MgO [Fm-3m], Al on Mg's site next to Ga on Mg's site by HSE06 -> net magnetic moment of the defect with charge +2 0 Bohr magnetons, net magnetic moment of the defect with charge 0 0 Bohr magnetons
cubic In₂O₃, Mg_In–Mo_In center by HSE06 -> net magnetic moment of the defect with charge +2 0 Bohr magnetons, net magnetic moment of the defect with charge +1 1 Bohr magnetons
low quartz (O₂Si), B_Si–Hf_Si center by HSE06 -> net magnetic moment of the defect with charge 0 1 Bohr magnetons, net magnetic moment of the defect with charge -1 0 Bohr magnetons
zinc-blende SiGe [F-43m], As on Si's site next to Sb on Si's site, an ordered alloy by HSE06 -> net magnetic moment of the defect with charge +2 0 Bohr magnetons, net magnetic moment of the defect with charge +1 1 Bohr magnetons
wurtzite AlN [P63mc], Li on Al's site next to Y on Al's site by HSE06 (remark: the host may rearrange around Li_Al–Y_Al(+1)) -> net magnetic moment of the defect with charge +1 1 Bohr magnetons
alpha-Al₂O₃ [R3̄c, #167], Ge_Al–Oᵢ center by HSE06 -> net magnetic moment of the defect with charge +2 1 Bohr magnetons, net magnetic moment of the defect with charge +1 0 Bohr magnetons, net magnetic moment of the defect with charge -1 0 Bohr magnetons, net magnetic moment of the defect with charge -3 0 Bohr magnetons
CaF₂ [Fm3̄m, #225], Fᵢ–Hᵢ center by HSE06 -> net magnetic moment of the defect with charge +1 1 Bohr magnetons, net magnetic moment of the defect with charge 0 0 Bohr magnetons, net magnetic moment of the defect with charge -2 0 Bohr magnetons
O₄SiZr [I4₁/amd, #141], N_O–N_O center by HSE06 (remark: N_O–N_O(+4) may not be converged; the host may rearrange around N_O–N_O(+4)) -> net magnetic moment of the defect with charge +4 0 Bohr magnetons
InP, Cd_In–Mg_In center by HSE06 (remark: the host may rearrange around Cd_In–Mg_In(0)) -> net magnetic moment of the defect with charge 0 0 Bohr magnetons
Si, P_Si–Siᵢ center by HSE06 (remark: P_Si–Si_i(-1) has rearranged away from the named sites) -> net magnetic moment of the defect with charge -1 0 Bohr magnetons
GaN, V_Ga–Fᵢ center by HSE06 (remark: v_Ga–F_i can rearrange into a lower defect) -> net magnetic moment of the defect with charge -1 1 Bohr magnetons, net magnetic moment of the defect with charge -2 0 Bohr magnetons
tetragonal rutile O₂Sn, Ta_Sn–V_Sn center by HSE06 (remark: Ta_Sn–v_Sn can rearrange into a lower defect) -> net magnetic moment of the defect with charge -2 1 Bohr magnetons, net magnetic moment of the defect with charge -3 0 Bohr magnetons
C [Fd-3m], P on C's site next to interstitial C by HSE06 (remark: P_C–C_i(+1) is lower with its parts further apart; another spin is within 0.1 eV) -> net magnetic moment of the defect with charge +1 0 Bohr magnetons